DFT results

compound  space group  functional  remark  result
magnesium lead phosphide (Mg2PbP2)  P-4m2  PBE  -  volume of the unit cell 111.3 Å³; number of atoms in the cell 5; volume per atom 22.26 Å³
Mn2RhCu3  P4/mmm  r2SCAN  -  volume of the unit cell (Z = 2) 153.2 Å³; volume per atom 12.77 Å³
Eu  P63/mmc  PBEsol  -  volume of the unit cell (2 atoms) 76.13 Å³; volume per atom 38.07 Å³
manganese nickel telluride (MnNiTe2)  R3m  rev-vdW-DF2  -  volume of the unit cell (hexagonal axes, Z = 3) 277.4 Å³
platinum titanium germanide (Pt2TiGe)  Fm-3m  r2SCAN  -  volume of the unit cell (Z = 4) 249.3 Å³
Hf2Au3 intermetallic  I4/mmm  r2SCAN  -  volume of the unit cell (10 atoms) 188.2 Å³
Sr2ZrSnO6  Pm  r2SCAN+rVV10  -  volume of the unit cell (10 atoms) 181.9 Å³
Sc6NiTe2  P-62m  LDA  -  volume of the unit cell 181.8 Å³; number of atoms in the cell 9; volume per atom 20.20 Å³
AuLi2 intermetallic  Immm  PBEsol  doubtful  volume of the unit cell (6 atoms) 88.86 Å³
Al2SeSBr2  Pm  r2SCAN+D3(BJ)  -  volume of the unit cell (Z = 1) 156.1 Å³; volume per atom 26.01 Å³
perovskite YGaO3  Pnma  PBEsol  -  volume of the unit cell (20 atoms) 218.8 Å³
barium strontium zirconium oxide (BaSrZr2O6)  P4/mmm  HSE06  -  volume of the unit cell 144.5 Å³; number of formula units Z 1; volume per atom 14.45 Å³
AsSeBr  P3m1  r2SCAN+rVV10  -  volume of the unit cell (Z = 1) 77.13 Å³
ordered Cs1.5Rb0.5Te  P-4m2  PET-OMat-S (machine-learned potential)  -  volume of the unit cell 354.4 Å³; number of atoms in the cell 6
indium zirconium selenide (InZrSe2)  P-3m1  r2SCAN+rVV10  -  volume of the unit cell 99.92 Å³; number of formula units Z 1
rubidium calcium zinc fluoride (Rb2CaZnF6)  Fm-3m  PBEsol+D3  -  volume of the unit cell (40 atoms) 615.7 Å³
Al3BP4  R3m  r2SCAN  -  volume of the unit cell (hexagonal axes) 441.8 Å³; number of atoms in the cell 24
NbWSi2C4  P3m1  r2SCAN  -  volume of the unit cell (Z = 1) 94.80 Å³
lithium yttrium molybdenum oxide (Li3YMo2O6)  C2/m  r2SCAN+U  -  volume of the unit cell 261.8 Å³; number of atoms in the cell 24
LuAgGa intermetallic  P-62m  r2SCAN  -  volume of the unit cell 178.0 Å³; number of formula units Z 3
Zn2SnPbAs4  Ama2  PBEsol  -  volume of the unit cell (32 atoms) 820.9 Å³
cesium magnesium arsenide (Cs4MgAs2)  R-3m  PBEsol  -  volume of the unit cell (hexagonal axes, 21 atoms) 983.6 Å³; volume per atom 46.84 Å³
Hf3Ta2CrN6  P3m1  MACE-MPA-0 (machine-learned potential)  -  volume of the unit cell 128.4 Å³; number of atoms in the cell 12; volume per atom 10.70 Å³
CaFe2SiC  Cmcm  r2SCAN  -  volume of the unit cell (20 atoms) 270.8 Å³